Sn2Cu5S7 (C2, #5) ((100) plane strained biaxially by +1.2%) was studied in PBEsol, where its electronic DOS in a window of about ±0.4 eV centered on the Fermi energy equals 0.361 states/eV per atom, its energy relative to the unstrained structure equals 1.454 meV per atom and its avg. in-plane stress (+ = tension) equals 1.093 GPa.
wollastonite (CaSiO3) (P-1, #2) was studied in r²SCAN, where its average electron effective mass equals 0.51 m0.
AgCdAsO4 (Fdd2) was studied in r²SCAN, where its formation energy per atom equals -1.2 eV/atom.
Within r²SCAN, Sc4MgNi5 (P4/mmm, #123) is found to have a calculated energy band gap of 0.0 eV.
Within HSE06 with spin–orbit coupling, hole carriers in Ba2GeAs2 (P2_1/c, #14) is found to have a thermoelectric power at 300 K and a carrier density of 1e+18 cm⁻³ of 474 μV/K, a thermoelectric power at 300 K and a carrier density of 1e+19 cm⁻³ of 282 μV/K, a thermoelectric power at 300 K and a carrier density of 1e+20 cm⁻³ of 127 μV/K and a thermoelectric power at 300 K and a carrier density of 1e+21 cm⁻³ of 56 μV/K.
Li2ScMnSe4 (P2/m) was studied in HSE06, where its calculated energy band gap equals 0.0 eV.
Within r2SCAN+D3(BJ), PbZnTe2 (R3m, #160) ((0001) plane strained biaxially by +1%) is found to have a lowest zone-centre optic mode frequency (negative when imaginary) of 24.89 cm^-1.
Within r2SCAN+rVV10, RbBiMgSe3 (P2_1/m, #11) is found to have a formation energy relative to the convex hull of 34 meV per atom, an E_coh per atom of 3.28 eV/atom, a density of 4.81 g/cm^3 and a formation energy with SOC of -1.019 eV/atom.
TiCo2As2 (P-3m1, #164) (+1.5% uniaxial strain parallel to [1-100]) was studied in r²SCAN, where its electronic DOS in a window of about ±0.2 eV centered on the Fermi energy equals 0.730 states/eV per atom, its energy relative to the unstrained structure equals 1.453 meV per atom and its stress along the uniaxial loading direction (positive for tension) equals 2.295 GPa.
C20H10F8O4 (P-1) was studied in r2SCAN+rVV10, where its hole effective mass m_h* at 8° from [100] equals 1.8 m0 and its hole effective mass m_h* at 9° from the b* axis equals 3.0 m0.
LaCuIn (P6_3/mmc, #194) was studied in PBEsol (remark: doubtful: it relaxed to a cell whose proportions differ from the given one's by over 8%), where its electronic DOS in a window of about ±0.2 eV centered on the Fermi energy equals 0.870 states/eV per atom.
La2Pt8Si (Amm2, #38) was studied in r²SCAN, where its DOS at E_F equals 0.43 per eV per atom.
Cl substituting for Te in Cu3NbS2Te2 (Cmm2) (1 in 8) was studied in HSE06 (remark: doubtful), where its calculated widest gap in the density of states around E_F equals 0.962 eV.
The (2 1 0) facet of Mo2IrB2 (Pnnm, #58) was studied in PBEsol, where its WF equals 4.5 eV.
Pt3Ag7 (C2/m, #12) was studied in r²SCAN, where its interband imaginary permittivity ε″ at 3 eV equals 10 and its interband imaginary permittivity ε″ at 5 eV equals 4.5.
Within r²SCAN, Ag7Ga2 (P-31m, #162) is found to have a minimum Ag–Ga interatomic distance of 2.86 Å and a minimum Ag–Ag interatomic distance of 2.87 Å.
A hydrogen interstitial defect in Be2GeSiAs4 (I-4, #82) (at the allowed chemical potentials that minimize its formation energy) was studied in r2SCAN with HSE06 band edges, where its E_f(q = +1, E_F = E_VBM) equals 1.40 eV and its E_f(q = -1, E_F = E_VBM) equals 2.89 eV.
Sm(OH)2Cl (Pnma, #62) was studied in r²SCAN, where its mean vibrational wavenumber of the Sm sublattice equals 133 cm^-1, its mean vibrational wavenumber of the O sublattice equals 416 cm^-1, its mean vibrational wavenumber of the H sublattice equals 1633 cm^-1 and its mean vibrational wavenumber of the Cl sublattice equals 155 cm^-1.
Within AM05, a neutral Ti vacancy in TiCr2Mn (F-43m) (32-atom cell) is found to have an electronic DOS in a window of about ±0.4 eV centered on the Fermi energy of 0.914 states/eV per atom, a degree of spin polarisation around E_F of -0.10 %, a total spin moment per cell of 0.270 Bohr magnetons and a largest single-site spin moment (m_max) of 0.052 Bohr magnetons.
Within HISS, CdHg3STe3 (Amm2, #38) ((001) plane strained biaxially by +1.6%) is found to have a mean atomic volume of 32 Å³/atom.
Within r2SCAN+rVV10, Y6AuTe3S2 (C2/m) is found to have a volume-normalized absorption cross section of a small nanosphere in water (400–700 nm) of 23 μm²/μm³ and a volume-normalized absorption cross section of a small nanosphere in water (700–1350 nm) of 10 μm²/μm³.
Within r2SCAN+rVV10 with HSE06 band edges, potassium on the barium site in BaSnS3 (Pnma, #62) (at the allowed chemical potentials that minimize its formation energy) (remark: further charges may be stable) is found to have a formation energy ΔE_f with the Fermi level at the center of the bandgap of 0.39 eV.
Zr6TiSb2 (P-62m, #189) was studied in r²SCAN, where its rigidity modulus equals 51.9 GPa, its modulus of elasticity in tension equals 134 GPa, its Poisson's ratio equals 0.29, its density equals 6.91 g/cm^3, its inverse volume compressibility equals 103 GPa and its universal elastic anisotropy (A_U) equals 0.49.
RbMg2Cd2Sb3 (P-4m2, #115) was studied in r2SCAN+rVV10, where its mean atomic volume equals 31 Å³/atom.